Crystal  Space group  Functional  Result
Nb<sub>2</sub>Ge  Cmce  DFT-r2SCAN  unit cell volume (Z = 8) 413.8 Å³; volume per atom 17.24 Å³
Cd<sub>4</sub>TeS<sub>3</sub>  P-43m  Stillinger-Weber (force field)  unit cell volume 215.7 Å³; number of formula units Z 1
rock-salt SnSe  Fm-3m  DFT-PBE  unit cell volume (Z = 4) 225.6 Å³
Mo  Im-3m  DFT-PBEsol  unit cell volume (2 atoms) 30.71 Å³
GdNiP<sub>2</sub>  P4/nmm  DFT-PBEsol  unit cell volume (8 atoms) 129.1 Å³
NbAl<sub>3</sub>  Pm-3m  DFT-r2SCAN  unit cell volume (4 atoms) 62.55 Å³
TbEr<sub>3</sub>Br<sub>6</sub>  P2/m  r²SCAN+rVV10  unit cell volume (20 atoms) 607.2 Å³
NiAu<sub>4</sub>Cu<sub>3</sub>  Pmmm  DFT-HSE06  unit cell volume 116.6 Å³; number of formula units Z 1; volume per atom 14.57 Å³